Calculated properties

Fr4AgBr3 (Cmmm)
functional: r2SCAN+rVV10
m_e*[100]: 0.39 mₑ
electron effective mass along the c axis: 0.47 mₑ
electron effective mass m_e* along the b direction: 1.4 mₑ

alumotantite (AlTaO4)
functional: r²SCAN
G: 143 GPa
modulus of elasticity: 363 GPa

CsRbCd2SbBi (Pmm2), 1:1 superlattice
functional: PET-OMat-S (machine-learned potential)
K_0: 16 GPa

NdMnO4 (I41/amd)
functional: HSE06
remark: 4f moments left out
largest unsigned sphere-projected magnetic moment among manganese sites: 1.54 μ_B

ordered Mg0.5Cd1.5Pd (P6/mmm), keeping the MgPd2Zn3 lattice
functional: GGA-PBEsol
lowest Γ-point phonon frequency excluding acoustic modes (imaginary reported as negative): -109.5 cm-1

WNi14Ga (P4/mmm)
functional: r2SCAN + spin-orbit coupling
spin magnetization: 0.40 T

NaCdAsO4 (Pnma)
functional: r²SCAN
C11: 112 GPa
C12: 63.2 GPa
C13: 59.3 GPa
C22: 125 GPa
C23: 52.9 GPa
C33: 136 GPa

Y6SnGe2Te3 (C2/m)
functional: r2SCAN+rVV10
tellurium 5p density of states at the Fermi energy per eV per tellurium atom: 0.050

Y2NiPt3Ga4 (P-4m2)
functional: r²SCAN
ρλ product along the least favorable axis: 35.7 ×10⁻¹⁶ Ω m²

Cu3Si (P63/mmc), (0001) surface
functional: r²SCAN
vacuum work function: 4.9 eV

Cd2ZnS3 (Imm2)
functional: r²SCAN
m*_h,a: 0.50 mₑ
effective mass of holes in the c direction: 0.90 mₑ
hole eff. mass (b direction): 1.6 mₑ

Sr3InP3 (Pnma), (001)-oriented surface, Sr termination above Sr and P, from the bulk band edges
functional: r2SCAN+rVV10
surface ionization energy: 2.4 eV

ordered Hf0.5Zr0.5O2 (Pc), defect pair of tantalum substituting for hafnium and aluminum substituting for hafnium, chemically ordered alloy
functional: r²SCAN
metastable ε(2-/3-) − E_v: 4.50 eV

SnSbF5 (Pbcm)
functional: r2SCAN+rVV10
electron affinity of the monolayer: 1.85 eV
single-layer thickness (outermost atoms, center to center): 4.56 Å
layer-to-layer distance in the crystal: 4.64 Å
closest atomic contact between neighboring layers: 2.89 Å

NiPt (P3m1), (11-20)-oriented surface, 4.0-Å-thick slab
functional: PBEsol+DMFT
highest long-lived on-site d-electron moment in the paramagnetic (PM) phase: 0.767 μ_B
maximum instantaneous local moment of a d shell: 1.063 μ_B

ZnTe (F-43m), Hf on Zn's site, in the growth that favours it most
functional: r2SCAN+rVV10 with HSE06 band edges
E_form at the VBM (q = +2): 0.25 eV
E_form at the VBM (q = +1): 1.23 eV
E_form at the VBM (q = 0): 2.80 eV
E_form at the VBM (q = -1): 4.87 eV
E_form at the VBM (q = -2): 7.01 eV
E_form at the VBM (q = -3): 9.72 eV

Hf3CuSi3 (C2/m)
functional: r²SCAN
Bader volume averaged over Hf sites: 14.5 Å3
Bader volume averaged over Cu sites: 13.9 Å3
Bader volume averaged over Si sites: 18.4 Å3

Mg2AlCr3S8 (R-3m)
functional: r²SCAN
E_hull: 1 meV/atom
E_coh per atom: 4.22 eV/atom
density: 3.07 g/cm^3

Ni6AgAl (P4/mmm)
functional: r²SCAN
magnetic moment at the Al site: -0.03 μ_B

SnSe2/ZrNBr vdW heterojunction
functional: HSE06 with r2SCAN's spin-orbit shift
calculated energy gap of ZrNBr: 2.579 eV
calculated energy gap of SnSe2: 1.452 eV

ScSbTe3 (Pnma), holes
functional: HSE06 + spin-orbit coupling
900 K Seebeck coefficient when doped to 1e+18 carriers per cubic centimeter: 420 uV/K
900 K Seebeck coefficient when doped to 1e+19 carriers per cubic centimeter: 452 uV/K
900 K Seebeck coefficient when doped to 1e+20 carriers per cubic centimeter: 261 uV/K
900 K Seebeck coefficient when doped to 1e+21 carriers per cubic centimeter: 88 uV/K

Ru5ZnSi4 (R-3m), double counting: fixed, bands: pbesol, kelvin: 600
functional: PBEsol+DMFT at 600 K with a fixed double counting, paramagnetic
E_g (DMFT, paramagnetic): 0.0 eV
mass enhancement m*/m from DFT+DMFT: 1.09
Sommerfeld coefficient γ per formula unit from DMFT: 6.8 mJ/(mol K²)
long-time local moment from DMFT: 0.06 μ_B
instantaneous local moment from dynamical mean-field theory: 1.395 μ_B

TiSnO3 (P21/m), chlorine substituting for oxygen, 2e (0.81, 0.25, 0.33), under optimal growth conditions for forming this defect
functional: r2SCAN+rVV10 with HSE06 band edges
midgap formation energy: 1.18 eV

CrCuGa2 (P4/mmm)
functional: r²SCAN
electric field gradient V_zz at Cr: 1.54 ×10²¹ V/m²
EFG asymmetry (Cr): 0.80
abs(C_Q) for Cr: 5.60 MHz
highest NQR transition frequency for Cr: 3.08 MHz
electric field gradient V_zz at Cu: 1.46 ×10²¹ V/m²
EFG asymmetry (Cu): 0.67

Mg2CoPt9 (P4/mmm)
functional: r²SCAN
enthalpy of formation: -0.5 eV/atom

Bi6HfO8(PO4)2 (C2), niobium substituting for hafnium
functional: r2SCAN with HSE06 band edges
remark: further charges may be stable
unpaired-spin count for q = +1: 0.00
unpaired-spin count for q = 0: 1
unpaired-spin count for q = -3: 0.00

Ca2Mg(PO4)2·2H2O (P-1), N on O's site, site 2i at 0.07 0.95 0.28, in the growth that favours it most
functional: r2SCAN with HSE06 band edges
midgap formation energy: 3.14 eV

ZrTaCu2Ge4 (P4mm)
functional: r²SCAN
Bader volume averaged over Zr sites: 14.0 Å3
Bader volume averaged over Ta sites: 15.0 Å3
Bader volume averaged over Cu sites: 12.4 Å3
Bader volume averaged over Ge sites: 18.0 Å3

Sr2MgMoN4 (Pmmn)
functional: r2SCAN + spin-orbit coupling
VB spin splitting: 0.00 meV
k-linear spin-splitting coefficient of the valence band: 0.00 eV Å
spin splitting of the conduction band: 0.00 meV
coefficient α of the linear-in-k spin splitting in the conduction band: 0.00 eV Å

Ba2OTe(001) (P4/nmm) covered by NiAl(110) (Pm-3m)
functional: r2SCAN+rVV10 with HSE06 band edges
remark: this method failed a lab check: a barrier's change between two metals on one substrate
E_c − E_F at the interface: 1.07 eV
E_F − E_v at the interface: 1.35 eV

InCl (Cmcm)
functional: r2SCAN+rVV10 and r2SCAN
phonon frequency ω of the mode with the highest Raman intensity: 50 cm-1
percentage of the total Raman spectral area in the strongest line: 40
scattering efficiency per unit path length and solid angle of the strongest Raman peak: 3300 ×10⁻⁹ per cm per sr
spectrally integrated Raman efficiency (all bands): 8300 ×10⁻⁹ per cm per sr
mean optical dielectric constant: 6.38

Ga2Te3 (P42/n)
functional: r2SCAN+rVV10
average volume per atom: 33 Å³ per atom